Calculated properties

formula & space group & theory & remark & result \\
\hline
Ag4Au4Ge & I4/mmm, No. 139 & DFT (r2SCAN) & - & cell volume V (18 atoms) 313.4 Å³; volume per atom 17.41 Å³ \\
Ga2SiO5 & P-1, No. 2 & DFT (r2SCAN) & - & cell volume V 321.0 Å³; number of atoms in the cell 32; volume per atom 10.03 Å³ \\
Sn3Ge5Se7Te & Pm & DFT (LDA) & - & cell volume V 382.0 Å³; number of atoms in the cell 16 \\
Cs2NiF4 & I4/mmm & MACE-MPA-0 (machine-learned potential) & - & cell volume V (Z = 2) 275.6 Å³ \\
ScIn6Sn & P4/mmm, No. 123 & DFT (r2SCAN) & - & cell volume V 198.4 Å³; number of atoms in the cell 8 \\
ordered Sc0.8Al0.2N & C2/m, No. 12 & PET-OMat-S (machine-learned potential) & - & cell volume V 219.4 Å³; number of atoms in the cell 20; volume per atom 10.97 Å³ \\
HfSnF6 & Fm-3m, No. 225 & DFT (r2SCAN) & - & cell volume V 682.6 Å³; number of atoms in the cell 32; volume per atom 21.33 Å³ \\
BeMnS2 & I-42d, No. 122 & DFT (PBEsol) & - & cell volume V 265.7 Å³; number of atoms in the cell 16; volume per atom 16.60 Å³ \\
AlGa3B4N4P4 & P-6m2, No. 187 & PET-OMAD-S+D3(BJ) (machine-learned potential) & - & cell volume V 223.3 Å³; number of formula units Z 1 \\
GaAl6As7 & R3m, No. 160 & DFT (LDA) & - & cell volume V (hexagonal axes) 936.9 Å³; number of atoms in the cell 42 \\
SrW2O7 & P-1, No. 2 & DFT (r2SCAN) & - & cell volume V (Z = 4) 560.4 Å³; volume per atom 14.01 Å³ \\
Rb6Na2Nb2O9 & P-1, No. 2 & DFT (LDA) & - & cell volume V (19 atoms) 351.9 Å³ \\
MgMnS2 & P-4m2, No. 115 & DFT (LDA) & - & cell volume V 82.67 Å³; number of formula units Z 1 \\
AgNb3Se6 & Cmc21, No. 36 & DFT (r2SCAN) & - & cell volume V (40 atoms) 950.0 Å³; volume per atom 23.75 Å³ \\
Ca2Mg3Cu & R-3m, No. 166 & AM05 & - & cell volume V (hexagonal axes, Z = 3) 442.3 Å³; volume per atom 24.57 Å³ \\
CrFe4Sb10 & P2/m, No. 10 & DFT (PBE) & - & cell volume V 629.7 Å³; number of atoms in the cell 30 \\
trigonal LaSc3B4O12 & - & DFT (PBEsol) & - & cell volume V (hexagonal axes) 663.1 Å³; number of atoms in the cell 60 \\
YScAlN3 & Cm, No. 8 & DFT (PBEsol) & - & cell volume V (24 atoms) 275.8 Å³ \\
Pt4Rh6LiAu & I4/mmm, No. 139 & DFT (PBEsol) & - & cell volume V 340.0 Å³; number of atoms in the cell 24; volume per atom 14.17 Å³ \\
MnCl2 & P42/mnm, No. 136 & r2SCAN+rVV10 & - & cell volume V 131.9 Å³; number of formula units Z 2 \\
BaMgPF & P4/nmm, No. 129 & PET-OMAD-S (machine-learned potential) & - & cell volume V 173.7 Å³; number of formula units Z 2 \\
ScTiCuGa & P4mm, No. 99 & MACE-MPA-0 (machine-learned potential) & doubtful: it relaxed to a cell whose proportions differ from the given one's by over 8% & cell volume V 66.02 Å³; number of atoms in the cell 4; volume per atom 16.51 Å³ \\
Ca2SF2 & P-3m1, No. 164 & DFT (r2SCAN) & - & cell volume V 86.30 Å³; number of formula units Z 1 \\
BaYAg2O5 & P4/mmm, No. 123 & MACE-MPA-0 (machine-learned potential) & - & cell volume V (Z = 1) 135.9 Å³ \\
rutile SnO2 & - & DFT (PBE) & - & cell volume V 75.48 Å³; number of formula units Z 2 \\
MgCdZnO3 & P61, No. 169 & DFT (r2SCAN) & - & cell volume V (Z = 6) 456.8 Å³; volume per atom 12.69 Å³ \\
Mg2PbZnSe4 & Pm & PET-OMAD-S (machine-learned potential) & - & cell volume V (8 atoms) 213.1 Å³; volume per atom 26.64 Å³ \\
LiInTe2 & P-3m1, No. 164 & PET-OMat-S (machine-learned potential) & - & cell volume V (4 atoms) 112.0 Å³; volume per atom 28.00 Å³ \\
RuCoPtNi & P4mm, No. 99 & MACE-MPA-0 (machine-learned potential) & - & cell volume V (4 atoms) 51.70 Å³ \\
GaIn2Sb3 & P3m1, No. 156 & DFT (LDA) & - & cell volume V 189.4 Å³; number of formula units Z 1 \\
Ti2VSi2Ge & Cmmm, No. 65 & DFT (PBEsol) & - & cell volume V 168.4 Å³; number of atoms in the cell 12 \\
VCrP & P4/nmm & DFT (PBE) & - & cell volume V (Z = 2) 73.56 Å³ \\